DFT results

Ba<sub>2</sub>Sc<sub>2</sub>B<sub>4</sub>O<sub>11</sub> (space group C2/c), N-on-O substitution (N<sub>O</sub>), site 4e at 0 0.58 0.25; r²SCAN with HSE06 band edges; transition level below conduction band (+1/0) 4.77 eV; transition level above valence band (0/-1) 2.12 eV; transition level below conduction band (0/-1) 3.20 eV
NbBaSbO<sub>6</sub> (space group P-31c), N-on-O substitution (N<sub>O</sub>); r²SCAN with HSE06 band edges; transition level below conduction band (+3/+2) 3.83 eV; transition level above valence band (+2/+1) 1.47 eV; transition level below conduction band (+2/+1) 2.73 eV; transition level above valence band (+1/0) 1.85 eV; transition level below conduction band (+1/0) 2.35 eV
Sc<sub>2</sub>BaSi<sub>3</sub>O<sub>10</sub> (space group P2<sub>1</sub>/m), Mg-on-Sc substitution (Mg<sub>Sc</sub>); r²SCAN with HSE06 band edges; transition level below conduction band (+1/0) 6.48 eV; transition level above valence band (0/-1) 1.23 eV; transition level below conduction band (0/-1) 5.61 eV
Zr<sub>7</sub>Ba<sub>2</sub>O<sub>16</sub> (space group R-3), Mn-on-Zr substitution (Mn<sub>Zr</sub>), site 3a at 0 0 0; r²SCAN with HSE06 band edges; transition level below conduction band (+3/+2) 4.86 eV; transition level above valence band (+2/+1) 0.77 eV; transition level below conduction band (+2/+1) 4.65 eV; transition level above valence band (+1/0) 0.89 eV; transition level below conduction band (+1/0) 4.54 eV